formula	symmetry	case	functional	result
Nb3Ta2TiC3	R3	-	DFT (PBEsol)	frequency of the lowest Γ-point optical mode (negative values denote imaginary frequencies) 140.8 cm-1
wolframite-type ScNbO4	P2/c	-2% uniaxial strain along [001]	DFT (r2SCAN)	frequency of the lowest Γ-point optical mode (negative values denote imaginary frequencies) 141.8 cm-1; average high-frequency dielectric constant 4.972; orientationally averaged refractive index in the long-wavelength limit 2.230
In4NP2As	Amm2	-	PET-OMAD-S (machine-learned potential)	frequency of the lowest Γ-point optical mode (negative values denote imaginary frequencies) 34.25 cm-1
MoPd3	R-3m	+6.75% shear strain between [1-100] and [11-20]	DFT (r2SCAN)	frequency of the lowest Γ-point optical mode (negative values denote imaginary frequencies) 64.49 cm-1